rhombohedral KAl(CO3)2 (space group R-3, No. 148), T/K = 300 by r2SCAN meta-GGA → single-grain lattice thermal conductivity κl (a axis, 100 nm grain) 5.6 W m-1 K-1, b-axis κph within one 100 nm crystallite 5.6 W m-1 K-1, intragranular κ_lat along the c axis (grain size 100 nm) 1.3 W m-1 K-1